Computed values

- Y2C3N6 (C2/m): r2SCAN meta-GGA volume of the unit cell (Z = 2) 280.5 Å³